DFT results

SevenNet-l3i5 (machine-learned potential) gives Hg2SSe2Te2Zn3 in P1 (P1 order with 59% unlike pairs) a formation energy per atom of -0.42 eV/atom.
r2SCAN gives CaLa2Mg9 in R-3m a formation energy per atom of -0.09 eV/atom.
PET-MAD-S 1.6+D3(BJ) (machine-learned potential) predicts that Hg3MgSe2Te2 in Cmm2 has a formation energy per atom of -0.46 eV/atom.
HSE06 gives Li2O2Sr in I41/amd a formation energy per atom of -2.09 eV/atom.
rMS-RPBEl predicts that F6PdTa in Fm-3m (remark: doubtful: it includes the strain energy of another functional's geometry) has a formation energy per atom of -2.28 eV/atom.
r2SCAN+rVV10 gives Fr3KTe2 in P-4m2 a formation energy per atom of -1.13 eV/atom.
r2SCAN-L gives Al2C2Ta in Immm a formation energy per atom of 0.02 eV/atom.
r2SCAN gives MgPt12Y3 in P4/mmm a formation energy per atom of -0.94 eV/atom.
r2SCAN predicts that MoPtRhRu in Pmmm has a formation energy per atom of -0.18 eV/atom.
vdW-DF-C09 gives MgZn2CdS3Se in Cm a formation energy per atom of -1.00 eV/atom.
PBEsol gives Zr6RuSe in P-1 a formation energy per atom of -0.32 eV/atom.
r2SCAN+rVV10 gives Ba2RhAgN in P4/mmm a formation energy per atom of -0.52 eV/atom.
r2SCAN gives Pd3Pt3Y2 in Pmmm a formation energy per atom of -0.99 eV/atom.
BEEF-vdW gives AlO8Te2V in P21/c a formation energy per atom of -1.83 eV/atom.
HSE06 predicts that AlIrZn in I4mm has a formation energy per atom of -0.60 eV/atom.
PBEsol gives Al2RhRu in P4/mmm a formation energy per atom of -0.90 eV/atom.
r2SCAN predicts that AuIrS2 in R-3m has a formation energy per atom of -0.44 eV/atom.
r2SCAN+rVV10 gives SiTa3 in P42/n a formation energy per atom of -0.49 eV/atom. As measured, it has a formation enthalpy of -36.9 kcal/mol (298 K).
MACE-MPA-0+D3(BJ) (machine-learned potential) predicts that AlAs2Ga4Sb3 in Cm has a formation energy per atom of -0.18 eV/atom.
r2SCAN predicts that skutterudite Co4LaSb12 has a formation energy per atom of -0.23 eV/atom.
PBEsol predicts that NiPt2Zn in P4/mmm has a formation energy per atom of -0.30 eV/atom.
r2SCAN+rVV10 gives NSc2 in I41/amd (remark: doubtful: it includes the strain energy of another functional's geometry) a formation energy per atom of -1.47 eV/atom.
HSE06 predicts that CdSe3Zn2 in Cmc21 has a formation energy per atom of -0.83 eV/atom.
r2SCAN predicts that Rb2Sn2Ge2O7 in P-3m1 has a formation energy per atom of -1.82 eV/atom.